Calculated properties

According to HSE, Al₂La₈Sb₂Se₃S in C2/m has a volume of the conventional unit cell of 982.5 Å³ and a number of formula units Z of 2.
According to r2SCAN+U, Cu₇LaO₁₂ in Im3̄ has a unit cell volume (40 atoms) of 389.2 Å³.
At the PBEsol+U level, ZnCdS₂ in R3m shows a volume of the unit cell (hexagonal axes) of 263.4 Å³ and a number of formula units Z of 3.
At the GGA-PBE level, Fe3NiN in P4/mmm shows a unit cell volume (5 atoms) of 53.60 Å³ and a volume per atom of 10.72 Å³.
According to GGA-PBEsol, MgZn2O3 in P63mc has a unit-cell volume (12 atoms) of 142.3 Å³.
According to PBE+D3(BJ), NbSnTiTe₆ in Cm has a unit-cell volume of 492.2 Å³, a number of formula units Z of 2 and a volume per atom of 27.35 Å³.
According to r²SCAN, MnZrSr₂O₆ in Fm3̄m (remark: not the ground state) has a unit cell volume of 495.5 Å³ and a number of formula units Z of 4.
At the GGA-PBEsol level, LaGe2NbO8 in I-4 shows a cell volume V (24 atoms) of 269.8 Å³ and a volume per atom of 11.24 Å³.
According to WC, Sc₂Sr₃O₆ in I4/mmm has a unit cell volume (Z = 2) of 326.0 Å³.
At the GGA-PBEsol level, Sn₂ZrN₄ in R3m shows a unit cell volume (hexagonal axes) of 560.2 Å³, a number of formula units Z of 6 and a volume per atom of 13.34 Å³.
According to PET-OMat-S (machine-learned potential), MnP-type WP in Pnma has a unit cell volume (Z = 4) of 117.3 Å³.
At the r2SCAN+U level, MoNiCl₆ in C2 shows a cell volume (16 atoms) of 402.4 Å³ and a volume per atom of 25.15 Å³.